DFT results

KLiAgAs (space group R3m) | MACE-MPA-0 (machine-learned potential) | volume of the unit cell (hexagonal axes): 314.8 Å³ | number of formula units Z: 3 | volume per atom: 26.23 Å³
CoCu (space group P6₃/mmc) | MEAM (force field) | volume of the conventional unit cell (Z = 2): 46.46 Å³ | volume per atom: 11.61 Å³
CsAuZnTe₂ (space group Cmme) | vdW-DF3-opt2 | cell volume V (20 atoms): 677.4 Å³
Pt₂CoVSi₄ (space group Pm) | PBE | unit cell volume (8 atoms): 113.8 Å³
HfZr₃N₄ (space group Pmmm) | PBEsol | cell volume V: 93.58 Å³ | number of formula units Z: 1
Sc₃InAlN₅ (space group R3m) | PBEsol | unit cell volume (hexagonal axes): 326.1 Å³ | number of formula units Z: 3
Zn₆Te₂S₃Se (space group Pmm2) | Stillinger-Weber (force field) | unit cell volume (12 atoms): 279.8 Å³ | volume per atom: 23.31 Å³
Al₂AsSb (space group Cm) | SevenNet-l3i5 (machine-learned potential) | unit cell volume (8 atoms): 216.7 Å³